{"formula": "In2GaAlS6", "sg": "C2/c", "xc": "PET-OMAD-S (machine-learned potential)", "cell volume V [Å³]": 891.7, "number of atoms in the cell": 40}
{"formula": "AgCuF3", "sg": "Pnma", "xc": "r2SCAN+rVV10", "cell volume [Å³]": 244.0, "number of atoms in the cell": 20}
{"formula": "tetragonal ordered Mg2Sn0.5Si0.5", "sg": "P4/mmm", "xc": "r²SCAN", "conventional cell volume (6 atoms) [Å³]": 140.7, "volume per atom [Å³]": 23.45}
{"formula": "tetragonal Sr2Ge2Sb", "sg": "P4/mbm", "xc": "r2SCAN+rVV10", "unit cell volume [Å³]": 276.2, "number of atoms in the cell": 10}
{"formula": "Tl2Ga2Se3Te", "sg": "P3m1", "xc": "PBE+D3(BJ)", "cell volume (8 atoms) [Å³]": 230.5}
{"formula": "TiIr5", "sg": "Cmmm", "xc": "SevenNet-0 (machine-learned potential)", "volume of the unit cell (12 atoms) [Å³]": 175.3}
{"formula": "Bi-IV", "sg": "Cmce", "xc": "HSE06", "cell volume (16 atoms) [Å³]": 505.0}
{"formula": "trigonal CaMgRh2Ge2", "sg": "P-3m1", "xc": "HSE06", "unit cell volume [Å³]": 109.3, "number of formula units Z": 1, "volume per atom [Å³]": 18.21}
{"formula": "orthorhombic Rh2CdIn3", "sg": "Fmmm", "xc": "HSE06", "unit-cell volume [Å³]": 503.9, "number of atoms in the cell": 24}
{"formula": "orthorhombic Ag2SO4", "sg": "Fddd", "xc": "revPBE", "unit cell volume [Å³]": 971.6, "number of atoms in the cell": 56}
{"formula": "Ge2Si5C", "sg": "Cmm2", "xc": "r²SCAN", "conventional cell volume [Å³]": 287.9, "number of formula units Z": 2}
{"formula": "orthorhombic Hf3Ta3Si4", "sg": "Amm2", "xc": "MS1", "unit-cell volume (Z = 2) [Å³]": 330.2}
{"formula": "tetragonal Na4WFe2As4", "sg": "I-42m", "xc": "r2SCAN+rVV10", "conventional cell volume [Å³]": 451.9, "number of atoms in the cell": 22, "volume per atom [Å³]": 20.54}
{"formula": "Mn4IrPd3", "sg": "I4mm", "xc": "r²SCAN", "conventional cell volume [Å³]": 233.0, "number of formula units Z": 2}
{"formula": "MnZr2Se4", "sg": "C2/m", "xc": "r²SCAN", "unit cell volume [Å³]": 312.2, "number of atoms in the cell": 14}
{"formula": "Ni6Ge2H", "sg": "Fm-3m", "xc": "r²SCAN", "cell volume (Z = 4) [Å³]": 361.4}
{"formula": "orthorhombic CaLaSi2", "sg": "Pmc2_1", "xc": "PBEsol", "unit cell volume (8 atoms) [Å³]": 191.0}
{"formula": "orthorhombic CuZnSe2", "sg": "Pmc2_1", "xc": "SevenNet-l3i5 (machine-learned potential)", "conventional cell volume (8 atoms) [Å³]": 177.1}
{"formula": "Li4ZnN2", "sg": "R-3m", "xc": "PBEsol", "unit cell volume (hexagonal axes, 21 atoms) [Å³]": 213.1}
{"formula": "NiSnF6", "sg": "R-3", "xc": "HSEsol", "cell volume (hexagonal axes) [Å³]": 316.8, "number of formula units Z": 3}
{"formula": "monoclinic Ir2Rh3Pt2", "sg": "C2/m", "xc": "r²SCAN", "cell volume V (14 atoms) [Å³]": 200.0, "volume per atom [Å³]": 14.28}
{"formula": "trigonal Ga5Al3P5As3", "sg": "P3m1", "xc": "GFN1-xTB (tight binding)", "unit-cell volume (16 atoms) [Å³]": 358.1}
{"formula": "monoclinic Ga5Si", "sg": "C2/c", "xc": "r²SCAN", "cell volume (Z = 8) [Å³]": 911.0, "volume per atom [Å³]": 18.98}
{"formula": "tetragonal Ag2PbGeSe4", "sg": "I-4", "xc": "PET-MAD-S 1.6 (machine-learned potential)", "cell volume V (Z = 2) [Å³]": 462.5}
{"formula": "hexagonal Hf6SeS5", "sg": "P-62m", "xc": "r²SCAN", "unit-cell volume (Z = 1) [Å³]": 208.0}
{"formula": "tetragonal Y2NbPt3Si4", "sg": "P-4m2", "xc": "r²SCAN", "volume of the unit cell [Å³]": 177.0, "number of formula units Z": 1}
{"formula": "Na3VTe4", "sg": "R3m", "xc": "BEEF-vdW", "volume of the unit cell (hexagonal axes, 24 atoms) [Å³]": 754.4, "volume per atom [Å³]": 31.43}
{"formula": "monoclinic Y6RuSe5", "sg": "C2/m", "xc": "r²SCAN", "unit cell volume [Å³]": 594.7, "number of formula units Z": 2}
{"formula": "CaAg11Al", "sg": "C2/m", "xc": "r²SCAN", "conventional cell volume [Å³]": 485.2, "number of formula units Z": 2}
{"formula": "rhombohedral CdZn4Se4Te", "sg": "R3m", "xc": "GAM", "cell volume (hexagonal axes, 30 atoms) [Å³]": 823.1}
{"formula": "Li2SrTaNbO7", "sg": "I4mm", "xc": "PBEsol", "unit cell volume (Z = 2) [Å³]": 281.7}
{"formula": "ZrI2Br", "sg": "Amm2", "xc": "HSE06+D3", "volume of the unit cell (Z = 4) [Å³]": 622.7, "volume per atom [Å³]": 38.92}